Simulation summary

| formula | space group | system | theory | remark | formation energy [eV] |
|---|---|---|---|---|---|
| GaAlAs2 | No. 6 | Vac(As)^{0} (site 6 of 6), 48-atom supercell, elemental reference states | DFT (LDA) | doubtful: it includes the strain energy of another functional's geometry | 3.73 |
| V2MoSi | No. 131 | Va(Mo)^{0}, 32-atom supercell, elemental reference states | DFT (r2SCAN) | - | 2.69 |
| HfPdSn | No. 186 | Vac(Pd)^{0}, 36-atom supercell, elemental reference states | DFT (PBEsol) | - | 1.96 |
| ScRhGaAl4 | P4/mmm | neutral Ga interstitial, 28-atom cell, from the pure elements | DFT (PBEsol) | doubtful: a label or description may not fit the structure that was computed | 1.65 |
| HfVMo14 | No. 65 | Va(Mo)^{0} (site 2 of 6), 32-atom supercell, elemental reference states | MACE-MPA-0 (machine-learned potential) | - | 3.35 |
| hexagonal Mn3Sn | No. 194 | Vac(Sn)^{0}, Sn-rich limit | DFT (r2SCAN) | ends as Mn on Sn's site beside a vacancy of Mn | 1.75 |
| GaAl3As4 | No. 8 | As(i)^{0}, 32-atom supercell, elemental reference states | DFT (PBEsol) | doubtful | 3.18 |
| Pt8PdAl2 | No. 2 | Vac(Al)^{0}, 33-atom supercell, elemental reference states | r2SCAN+rVV10 | - | 3.45 |
| CsCuSe4 | No. 19 | Cu(i)^{0}, 48-atom supercell, elemental reference states | PET-OMat-S (machine-learned potential) | - | 0.53 |
| Sc3Pd12Sn | P4/mmm | neutral Pd vacancy (site 4 of 5), 32-atom cell, from the pure elements | DFT (r2SCAN) | - | 1.70 |
| Sc2ZnAl3 | Pmm2 | neutral Sc vacancy (next to 10 Al, 2 Sc and 2 Zn), 36-atom cell, from the pure elements | DFT (r2SCAN) | - | 3.04 |
| Ag2MgSiS4 | No. 121 | Vac(S)^{0}, S-rich limit | hybrid DFT (HSE06) | - | 2.75 |
| La2PtGa | No. 11 | N(i)^{0}, 32-atom supercell, elemental reference states | DFT (PBEsol) | - | -1.55 |
| Be2Zn3Se5 | R3m | neutral Se vacancy (site 3 of 5), 40-atom cell, from the pure elements | r2SCAN+D4 | - | 3.85 |
| La2Mo3O12 | P-421m | neutral Mo vacancy, site 4e at 0.21 0.71 0.64, Mo-rich | DFT (r2SCAN) | - | 11.47 |
| TiPd3 | No. 194 | Vac(Pd)^{0}, Pd-rich limit | DFT (LDA) | - | 2.29 |
| ThNiSn | F-43m | neutral Ni vacancy, Ni-rich | DFT (r2SCAN) | - | 1.10 |
| TaW3S2Se6 | Pmm2 | neutral W-on-S antisite, 24-atom cell, from the pure elements | MACE-MPA-0 (machine-learned potential) | doubtful: it includes the strain energy of another functional's geometry | 4.93 |
| ErPd2Si | Pnma | neutral Pd vacancy, Pd-rich | DFT (r2SCAN) | - | 2.19 |
| MgLaPt4Al2 | No. 166 | Pt(i)^{0}, 32-atom supercell, elemental reference states | r2SCAN+SOC | - | 0.52 |
| La2Zn4SnGe3 | No. 115 | Sn(Ge)^{0} (4-fold site), 30-atom supercell, elemental reference states | hybrid DFT (HSE06) | doubtful: it includes the strain energy of another functional's geometry | 0.22 |
| Sn4BiTe5 | No. 166 | Vac(Sn)^{0} (site 1 of 2), 30-atom supercell, elemental reference states | vdW-DF-cx | doubtful: it includes the strain energy of another functional's geometry | -0.09 |
| Hf4ZrTiN6 | No. 143 | Zr(Hf)^{0} (site 2 of 2), 36-atom supercell, elemental reference states | hybrid DFT (HSE06) | doubtful: it includes the strain energy of another functional's geometry | -0.10 |
| Hg3Zn5Te8 | No. 8 | Vac(Zn)^{0} (site 1 of 4), 32-atom supercell, elemental reference states | hybrid DFT (HSE06) | doubtful: it includes the strain energy of another functional's geometry | 2.96 |